First-principles data

AuInO2 (#166) was studied in r2SCAN+rVV10, where its E_f equals -1.20 eV/atom.
Within r2SCAN, FeCo2 (P4/mmm) is found to have an E_f of -0.14 eV/atom.
BaCaCdCl6 (#163) was studied in r2SCAN+rVV10, where its E_f equals -2.37 eV/atom.
HfZnBi (I4/mmm) was studied in PET-MAD-S 1.6 (machine-learned potential), where its E_f equals -0.22 eV/atom.
NaCuIn2Se2Te2 (#5) was studied in PET-OMAD-S+D3(BJ) (machine-learned potential), where its E_f equals -0.37 eV/atom.
Within r2SCAN+rVV10, Sr2CdBr6 (#14) is found to have an E_f of -1.96 eV/atom.
Within r2SCAN, Sc5Mn2C7 (#65) is found to have an E_f of -0.51 eV/atom.
Within PET-OMat-S+D3(BJ) (machine-learned potential), KAgBr2 (#59) (2 + 2 superlattice) is found to have an E_f of -1.21 eV/atom.